Q: What does r2SCAN+rVV10 with HSE06 band edges give for cubic CuBr(110) contacted by W(110) [Im-3m] (remark: this method failed a lab check: a barrier's change between two metals on one substrate)?
A: The φBn is 1.24 eV and the φBp is 0.951 eV.